Q: What does GGA-PBEsol give for ordered Cs0.5Rb0.5Cl0.5Br0.5 (P4mm, #99)?
A: The unit-cell volume is 134.9 Å³ and the number of atoms in the cell is 4.

Q: What does r²SCAN give for Rh5Ir4Zn (P4/mmm, #123)?
A: The unit-cell volume (10 atoms) is 138.6 Å³ and the volume per atom is 13.86 Å³.